First-principles data

Compound, Space group, Theory, Result
orthorhombic Co2MnN3, No. 44, r2SCAN, unit cell volume 120.2 Å³; number of atoms in the cell 12
trigonal ZrPtSSe3, No. 156, PBE+D3(BJ), unit cell volume 131.0 Å³; number of atoms in the cell 6
Li2MgGeO4, Pc, r2SCAN, conventional cell volume (Z = 2) 173.6 Å³
AlGa3Se4, P3m1, PET-OMAD-S+D3(BJ) (machine-learned potential), unit cell volume 184.1 Å³; number of formula units Z 1
rhombohedral Y3VO6, No. 148, r2SCAN+U, "unit cell volume (hexagonal axes, 60 atoms) 816.0 Å³"
orthorhombic SrNi, No. 63, r2SCAN, unit cell volume 206.5 Å³; number of formula units Z 4
orthorhombic GeVBr2Cl2, No. 24, r2SCAN+U, unit cell volume (Z = 4) 670.1 Å³; volume per atom 27.92 Å³
orthorhombic MgCr2B6, No. 71, r2SCAN, cell volume V 160.9 Å³; number of atoms in the cell 18
Ba3SbI3, I4132, r2SCAN+rVV10, unit cell volume 2737 Å³; number of formula units Z 8
trigonal Ru3Ir, No. 156, PET-OMAD-S (machine-learned potential), unit cell volume (Z = 3) 161.8 Å³
orthorhombic KGdOF2, No. 62, r2SCAN, unit cell volume 343.6 Å³; number of atoms in the cell 20
rhombohedral gold tribromide, No. 166, PET-OMAD-S (machine-learned potential), unit cell volume (hexagonal axes) 353.6 Å³; number of atoms in the cell 12